orthorhombic TlFeO2 (P2_12_12_1, orthorhombic) by r²SCAN+U -> magnetic moment 0.00 μB/formula unit
spinel CoCr2O4 by vdW-DF-cx -> total magnetization per formula unit 0.00 μ_B
hexagonal Ba3PdSi5 (P-62m, hexagonal) by r²SCAN+rVV10 -> total magnetization per formula unit 0.00 μ_B
LaPd4B (Pnma) by r2SCAN meta-GGA -> total spin moment 0.00 μB/formula unit